Computed values

[PBEsol+DMFT] NiPdYBaO5 (P4mm, #99): linear specific heat coefficient γ = 16.290 mJ/(mol K²)
[PBEsol+DMFT] Au2Nb2Ta3Hf (I4mm, #107): linear specific heat coefficient γ = 16.544 mJ/(mol K²)
[PBEsol+DMFT] MnCoFe2Al8 (P4/mmm), 1 + 1 superlattice: linear specific heat coefficient γ = 49.75 mJ/(mol K²)
[PBEsol+DMFT] W3TiS6Se2 (R-3m, #166): linear specific heat coefficient γ = 15.46 mJ/(mol K²)
[PBEsol+DMFT] TaVGe (P-62m): linear specific heat coefficient γ = 17.145 mJ/(mol K²)
[PBEsol+DMFT] IrCoTa2Zr2Si4 (C222, #21): linear specific heat coefficient γ = 33.29 mJ/(mol K²)
[PBEsol+DMFT] ordered TiCuGe0.5Si0.5Sb (P-4m2, #115), lattice parameters set to Zr2Cu2GeSiSb2 values: linear specific heat coefficient γ = 3.360 mJ/(mol K²)
[PBEsol+DMFT] PdTeI (P42/mmc, #131): linear specific heat coefficient γ = 1.926 mJ/(mol K²)